| compound | space group | functional | remark | net moment [μB/formula unit] |
|---|---|---|---|---|
| Sc4OsCl4 | C2/c | DFT (r2SCAN) | - | 0.00 |
| RbNi2N | Fd-3m | DFT (r2SCAN) | - | 2.0 |
| YZrCo | No. 11 | DFT (r2SCAN) | - | 0.00 |
| potassium tetrafluoroargentate(III) (KAgF₄) | No. 63 | hybrid DFT (HSE06) | - | 0.00 |
| Cu₂SiO₃(SeO₃) | No. 5 | r2SCAN+rVV10 | the magnetic order is undecided | 2.0 |
| InTa(PO₄)₂ | No. 15 | DFT (r2SCAN) | - | 0.00 |
| In₃Al₅O₁₂ | No. 230 | DFT (r2SCAN) | - | 0.00 |
| BiGaO3 | Pcca | DFT (r2SCAN) | - | 0.00 |
| Pt₃S₂ | No. 47 | r2SCAN+rVV10 | - | 0.00 |
| Fe₂Co₂Pd₅Au₃ | No. 8 | DFT (r2SCAN) | another spin order may be lower | 12.40 |
| Ca10As2S7 | C2/m | DFT (r2SCAN) | - | 0.00 |
| YNiIn | No. 189 | BEEF-vdW | - | 0.00 |
| HfB2O5 | I41/amd | DFT (r2SCAN) | - | 0.00 |
| La6Pd16Al7 | Fm-3m | DFT (r2SCAN) | the magnetic order is undecided | 1.07 |
| MnFe₃Ni₃Co | No. 25 | DFT (PBEsol) | another spin order may be lower | 13.71 |
| Fe₅PtPd₄ | No. 65 | DFT (PBEsol) | another spin order may be lower | 16.21 |
| YMnIr₂Al | No. 119 | HSEsol | not the ground state | 4.25 |
| MnTcO₄ | No. 13 | DFT (r2SCAN) | - | 0.00 |
| CsY₄In₅ | No. 123 | DFT (PBE) | - | 0.00 |
| VNbSe₂Te₂ | No. 187 | DFT-LDA | another spin order may be lower | 0.70 |
| Tl₂CaSe₂ | No. 166 | r2SCAN+rVV10 | - | 0.00 |
| Fe3Pt | P63/mmc | DFT (PBEsol) | - | 8.04 |
| Mg₇Mn | No. 225 | DFT (PBE) | not the ground state | 3.62 |
| LiErNiSn | No. 216 | hybrid DFT (HSE06) | another spin order may be lower | 3.0 |
| Ho₂Mg₃Ni₂ | No. 65 | DFT (r2SCAN) | 4f moments left out | 0.00 |
| Ce₃MgAlS₇ | No. 173 | DFT (r2SCAN) | the magnetic order is undecided | 3.0 |
| Fe(SO₄)₂ | No. 146 | r2SCAN+U | - | 2.67 |
| Pr3Mg7In4 | C2/m | r2SCAN+rVV10 | 4f moments left out | 0.00 |
| Rb₂Na₄(O₂)₃ | No. 187 | hybrid DFT (HSE06) | - | 0.00 |
| Y3CoO6 | Cmc21 | DFT (r2SCAN) | - | 4.0 |
| FeAuNi2 | Pmma | DFT (PBEsol) | another spin order may be lower | 4.41 |
| Li₂PdAu | No. 123 | DFT (r2SCAN) | - | 0.00 |